1. tetragonal LiZn2AlS4 [I-4, #82], temperature: 600, bands: hse06, doping: 21: Boltzmann transport at a constant relaxation time (r2SCAN's bands fitted to HSE06's, with spin-orbit coupling) maximum p-type power factor at 600 K (τ = 10 fs) 58.7 μW/(cm K²), peak thermoelectric power factor (PF) for holes along the most favourable axis at 600 K with a constant relaxation time of 10 fs 59.4 μW/(cm K²), ratio of the maximum p-type power factor along the best axis to the worst-axis power factor at the same carrier concentration and 600 K 1.0